First-principles data

Q: What does WC give for Ag2LuGaSe4 (I-4)?
A: The cell volume V is 422.2 Å³, the number of atoms in the cell is 16 and the volume per atom is 26.39 Å³.

Task: estimate the DFT (LDA) result for In3SbPAs (P3m1).
Answer: cell volume V (Z = 1) 172.4 Å³

Q: What does DFT-r2SCAN give for Hf6GaSn2 intermetallic (P-62m)?
A: The cell volume V is 191.6 Å³, the number of atoms in the cell is 9 and the volume per atom is 21.29 Å³.

Q: What does DFT-r2SCAN give for RaHo2Th(OH)12 (P-6)?
A: The cell volume V (Z = 1) is 272.4 Å³ and the volume per atom is 9.730 Å³.

Q: What does PET-OMAD-S (machine-learned potential) give for rock-salt indium nitride?
A: The cell volume V (8 atoms) is 100.6 Å³.

Q: What does TM give for Sc2WB6 (scandium tungsten boride) (P6/mmm)?
A: The cell volume V is 82.66 Å³ and the number of atoms in the cell is 9.

Q: What does MACE-MPA-0 (machine-learned potential) give for NiSnN2 (nickel tin nitride) (I-42d)?
A: The cell volume V is 202.9 Å³ and the number of atoms in the cell is 16.

Q: What does DFT-PBEsol give for omega-Ta (P6/mmm)?
A: The cell volume V is 54.02 Å³ and the number of atoms in the cell is 3.

Task: estimate the EAM (force field) result for Ti7Cu3Al4 intermetallic (P4mm).
Answer: cell volume V (14 atoms) 227.0 Å³

Q: What does DFT-r2SCAN give for cubic gallium arsenide?
A: The cell volume V is 182.2 Å³ and the number of formula units Z is 4.

Task: estimate the DFT-r2SCAN result for MgSb2 (magnesium antimonide) (Cmce).
Answer: cell volume V (36 atoms) 1028 Å³

Q: What does DFT-r2SCAN give for MgB2C (Cmcm)?
A: The cell volume V is 303.4 Å³ and the number of atoms in the cell is 32.